DFT results

crystal; space group; theory; remark; result; experimental value
SrTiVO5; C2/c; r2SCAN+U; elastically unstable; density 4.26 g/cm³; -
Co3Pd9Te8; R32; r²SCAN; -; "density 8.58 g/cm³; energy above competing phases 68 meV/atom; cohesive energy 3.72 eV/atom; states at Fermi level 0.44 per eV per atom"; -
Pr4Bi2O; I4/mmm; r2SCAN+rVV10; -; "density 8.28 g/cm³; energy above competing phases 81 meV/atom; states at Fermi level 0.50 per eV per atom"; -
CeBi3Se6; P21/m; r2SCAN+rVV10; -; "density 7.10 g/cm³; energy above competing phases 5 meV/atom; cohesive energy 3.70 eV/atom"; -
GeTaO4; Cmcm; r²SCAN; -; "density 6.61 g/cm³; energy above competing phases 55 meV/atom; cohesive energy 6.30 eV/atom"; -
TiV2Tc2Ru; Cmmm; r²SCAN; -; "density 8.92 g/cm³; energy above competing phases 38 meV/atom; cohesive energy 6.02 eV/atom; states at Fermi level 0.28 per eV per atom"; -
Ti5WPt4; P4/mmm; PBEsol; -; "density 13.01 g/cm³; mean distance to the nearest neighbour 2.706 Å; lattice constant a 3.266 Å; lattice constant c 14.41 Å; mean distance from the Pt site to its 8 nearest neighbours 2.722 Å"; -
a-Ga–Ge–Si–Te (20 at.% Ga, 28 at.% Ge, 21 at.% Si and 31 at.% Te); -; r2SCAN+rVV10; a learned potential made the glass; "density 4.968 g/cm³; Young's modulus 57.729 GPa; mean coordination 3.550; mean bond length 2.543 Å; formation energy 0.011 eV/atom"; -
NaNO3; P21/m; r2SCAN+rVV10; -; "density 2.43 g/cm³; energy above competing phases 31 meV/atom; cohesive energy 3.91 eV/atom"; "NaNO3 (R-3c): cohesive energy = 1795.4 kJ/mol (enthalpy of atomisation at 298 K); NaNO3 (soda-niter, R-3c): density = 2.261 g/cm³"
wolframite-type ZnMoO4; -; r²SCAN; -; "density 5.72 g/cm³; energy above competing phases -28 meV/atom; cohesive energy 5.04 eV/atom"; ZnMoO4 (P-1): density = 4.34 g/cm³
Cu3Cr3Te8; R-3m; r²SCAN; -; "density 6.53 g/cm³; energy above competing phases 35 meV/atom; cohesive energy 3.16 eV/atom; states at Fermi level 0.42 per eV per atom"; -
antiperovskite Sc3InN; Pm-3m; r²SCAN; -; "density 4.95 g/cm³; energy above competing phases -113 meV/atom; cohesive energy 5.13 eV/atom; states at Fermi level 0.47 per eV per atom"; -